Calculations on GeK$_{2}$O$_{6}$Te [#146] with r2SCAN yield a volume of the unit cell (hexagonal axes, Z = 3) of 427.2 Å³. With r2SCAN, we obtain for FrAt [Pm-3m] a volume of the unit cell (2 atoms) of 110.0 Å³. Calculations on Ag$_{6}$BO$_{8}$S [#141] with r2SCAN yield a volume of the unit cell of 806.4 Å³ and a number of atoms in the cell of 64. Calculations on α-SSn [#62] with r2SCAN+rVV10 yield a volume of the unit cell (Z = 4) of 196.5 Å³ and a volume per atom of 24.56 Å³. Calculations on CoH$_{2}$O$_{3}$ [#19] with r2SCAN+U+rVV10 yield a volume of the unit cell (24 atoms) of 169.2 Å³. Calculations on Au$_{4}$InNi [#123] with LDA yield a volume of the unit cell (Z = 1) of 97.13 Å³. With PBEsol+D3(BJ), we obtain for NaLi2SbBr6 [R-3] a volume of the unit cell (hexagonal axes, Z = 3) of 784.9 Å³. With vdW-DF-cx, we obtain for P$_{2}$S$_{6}$Sn [#146] a volume of the unit cell (hexagonal axes, 27 atoms) of 599.7 Å³ and a volume per atom of 22.21 Å³. With MACE-MPA-0 (machine-learned potential), we obtain for TaPbS2 [P63/mmc] a volume of the unit cell of 178.6 Å³ and a number of atoms in the cell of 8. Calculations on rock-salt PbSe [#225] with PBEsol yield a volume of the unit cell of 227.4 Å³, a number of formula units Z of 4 and a volume per atom of 28.42 Å³. With r2SCAN, we obtain for InScTe$_{3}$ [#12] a volume of the unit cell of 674.8 Å³ and a number of atoms in the cell of 20. Calculations on SnGeSi [Cm] with PBE yield a volume of the unit cell (12 atoms) of 316.1 Å³. Calculations on B3 AlP with PBEsol+D3(BJ) yield a volume of the unit cell (8 atoms) of 159.7 Å³ and a volume per atom of 19.96 Å³. With EAM (force field), we obtain for Al$_{2}$Co$_{3}$W [#123] (remark: doubtful: it relaxed to a cell whose proportions differ from the given one's by over 8%) a volume of the unit cell (6 atoms) of 83.61 Å³. With PET-OMAD-S (machine-learned potential), we obtain for Al$_{3}$GeRu$_{4}$ [#229] a volume of the unit cell (16 atoms) of 210.1 Å³. With SCAN, we obtain for NbO [#187] a volume of the unit cell of 22.72 Å³ and a number of formula units Z of 1. Calculations on Ag$_{2}$Bi$_{2}$Sr [#129] with PBE yield a volume of the unit cell (Z = 2) of 291.3 Å³. Calculations on Cd$_{6}$HgS$_{6}$Te$_{2}$Zn [#1] with Stillinger-Weber (force field) yield a volume of the unit cell (16 atoms) of 420.1 Å³. Calculations on Ba$_{4}$GeI$_{3}$ [#13] with r2SCAN+rVV10 yield a volume of the unit cell (16 atoms) of 682.1 Å³. Calculations on C$_{2}$SiTi [#160] with r2SCAN+D3(BJ)-ATM yield a volume of the unit cell (hexagonal axes) of 139.4 Å³ and a number of formula units Z of 3. With r2SCAN+rVV10, we obtain for Pt$_{2}$S$_{6}$Si [#58] a volume of the unit cell of 313.4 Å³ and a number of formula units Z of 2. Calculations on Sr2MgNSb [P4/mmm] with PET-OMAD-S (machine-learned potential) yield a volume of the unit cell (Z = 1) of 117.5 Å³. Calculations on CsO$_{3}$RbSn$_{2}$ [#166] with HSE06 yield a volume of the unit cell (hexagonal axes) of 534.4 Å³, a number of atoms in the cell of 21 and a volume per atom of 25.45 Å³. With r2SCAN, we obtain for Ag3Cl2F4 [C2/m] a volume of the unit cell (Z = 2) of 328.3 Å³.